Calculated properties

Q: What does r2SCAN give for chalcopyrite ZnSiAs2?
A: The conventional cell volume (16 atoms) is 343.7 Å³.

Q: What does r2SCAN give for tetragonal spinel Mn2FeO4?
A: The volume of the conventional unit cell is 300.4 Å³, the number of formula units Z is 4 and the volume per atom is 10.73 Å³.

Q: What does HSE06 give for orthorhombic CaCuZn2Sn [Fmm2, #42]?
A: The cell volume V is 411.9 Å³, the number of formula units Z is 4 and the volume per atom is 20.59 Å³.

Q: What does r2SCAN give for tetragonal La3Ni2B2N3 [I4/mmm, #139]?
A: The cell volume V (Z = 2) is 281.2 Å³.

Q: What does r2SCAN give for Sr3Ga8Al3 [Immm]?
A: The cell volume is 584.1 Å³, the number of atoms in the cell is 28 and the volume per atom is 20.86 Å³.

Task: estimate the rev-vdW-DF2 result for TaOI2 [C2/m].
Answer: unit-cell volume (16 atoms) 431.8 Å³

Q: What does GFN1-xTB (tight binding) give for trigonal Si2SnGe [P31m, #157]?
A: The unit cell volume is 297.6 Å³ and the number of formula units Z is 3.

Task: estimate the LDA result for Mo2AlNi [Cmmm].
Answer: unit cell volume 108.5 Å³ and number of atoms in the cell 8